formula  space group  system  theory  remark  result
ZrMnRuRh  F-43m  -  r2SCAN meta-GGA  -  bulk elastic modulus 183 GPa
AgZn2AlTe4  I-42m  vacant Al site  r²SCAN+rVV10 with HSE06 band edges  further charges may be stable  charge-state transition level (0/1-) referenced to the VBM 0.47 eV; charge-state transition level (0/1-) under the CBM 1.61 eV; charge-state transition level (2-/3-) referenced to the VBM 1.39 eV; charge-state transition level (2-/3-) under the CBM 0.69 eV
Pd2CuAu  P4/mmm  -  r2SCAN meta-GGA  -  D(E_F) with spin-orbit interaction 0.52 per eV per atom
Ag2SnTeSe2  Cmc21  -  HSE06 + SOC  -  thermoelectric power of the undoped crystal at 600 K -404 μV/K; thermoelectric power of the undoped crystal at 900 K -269 μV/K